formula	space group	functional	result
monoclinic Ru$_{6}$Mo	C2/m, #12	PET-MAD-S 1.6 (machine-learned potential)	volume of the unit cell 194.4 Å³; number of formula units Z 2
cubic AgNb$_{3}$	Pm$\bar{3}$n, #223	r²SCAN-L	volume of the unit cell 143.7 Å³; number of formula units Z 2
monoclinic PdPtGeSi	P2$_{1}$/m, #11	GGA-PBEsol	volume of the unit cell (Z = 2) 123.0 Å³
tetragonal Mn$_{8}$Nb$_{3}$Zr	P$\bar{4}$m2, #115	r²SCAN	volume of the unit cell 181.0 Å³; number of formula units Z 1
NiAu5	Cmmm	SevenNet-l3i5 (machine-learned potential)	volume of the unit cell 205.2 Å³; number of atoms in the cell 12; volume per atom 17.10 Å³
MgSn(BO3)2	R-3	r²SCAN	volume of the unit cell (hexagonal axes, Z = 3) 287.7 Å³; volume per atom 9.590 Å³
tetragonal InAu$_{6}$	P4/mmm, #123	r²SCAN	volume of the unit cell 135.6 Å³; number of formula units Z 1
γ-In$_{2}$S$_{3}$	P$\bar{3}$m1, #164	PET-MAD-S 1.6 (machine-learned potential)	volume of the unit cell 115.7 Å³; number of formula units Z 1
uvarovite (Cr$_{2}$Ca$_{3}$Si$_{3}$O$_{12}$)	-	r²SCAN	volume of the unit cell (Z = 8) 1730 Å³; volume per atom 10.81 Å³
SrCu2O2	I41/amd	r²SCAN	volume of the unit cell (20 atoms) 293.2 Å³
Mg2LaNi9	R-3m	MACE-MPA-0 (machine-learned potential)	volume of the unit cell (hexagonal axes) 493.6 Å³; number of formula units Z 3
cubic CaCl$_{2}$	Fm$\bar{3}$m, #225	RPBE	volume of the unit cell (Z = 4) 325.0 Å³
monoclinic Pb$_{2}$La$_{5}$O$_{12}$	C2/m, #12	GGA-PBEsol	volume of the unit cell 613.6 Å³; number of formula units Z 2
Ca3P2O8	Cmce	PET-OMat-S (machine-learned potential)	volume of the unit cell (Z = 4) 679.7 Å³
tetragonal In$_{2}$CuLiS$_{4}$	I$\bar{4}$, #82	r²SCAN	volume of the unit cell 350.4 Å³; number of atoms in the cell 16; volume per atom 21.90 Å³
SrPd4O8	R-3m	GGA-PBEsol	volume of the unit cell (hexagonal axes, Z = 3) 578.4 Å³; volume per atom 14.83 Å³